Calculated properties

Q: What does hybrid DFT (HSE06) give for KAuSe2O8 in No. 12?
A: The computed smallest direct band-gap energy Eg,dir is 3.18 eV, the computed energy gap including spin-orbit interaction is 3.26 eV and the computed min. direct gap (incl. SOC) is 3.26 eV.

Task: estimate the HSEsol result for AuAgICl in No. 9.
Answer: computed electronic band gap 3.03 eV

Q: What does MS-B86bl give for tin germanide (SnGe3) in No. 10?
A: The density of electronic states g(E) within roughly 0.2 eV on either side of the Fermi level is 0.057 states/eV per atom.

Task: estimate the hybrid DFT (HSE06) result for the point defect Yb(Zr) in melt-quenched amorphous ZrO2 (averaged over sites) (remark: this method failed its lab check; a learned potential made the glass).
Answer: (0/-) charge transition level above the VBM 0.94 eV, (0/-) charge transition level below the CBM 4.27 eV, (-/2-) charge transition level above the VBM 4.73 eV and (-/2-) charge transition level below the CBM 0.48 eV

Task: estimate the DFT (r2SCAN) result for CoPdSn4 intermetallic in No. 166 (remark: metallic, and in good metals electrons carry most of the heat).
Answer: ratio of bulk modulus to shear modulus 2.70, longitudinal sound velocity 4.13 km s⁻¹, speed of sound (transverse waves) 2.06 km s⁻¹, vm 2.31 km s⁻¹, TD 249 K and minimal lattice thermal conductivity (k_min) 0.60 W/m-K

Q: What does r2SCAN+rVV10 give for Ba2K4GeP4 in No. 9?
A: The Ge–P nearest-neighbor distance is 2.37 Å, the K–P nearest-neighbor distance is 3.18 Å and the Ba–P nearest-neighbor distance is 3.23 Å.

Task: estimate the HSE06@PBE result for wurtzite LiBr in No. 186.
Answer: computed electronic band gap 6.06 eV
As measured, LiBr (rock salt, Fm-3m) has a band gap of 7.6 eV (mostly low-temperature values).

Task: estimate the DFT (r2SCAN) result for magnesium silver germanide (Mg2AgGe) in No. 123.
Answer: Ag 4d contribution to N(EF) in states per eV per Ag atom 0.027, Ge 4s contribution to N(EF) in states per eV per Ge atom 0.052 and Ge 4p contribution to N(EF) in states per eV per Ge atom 0.44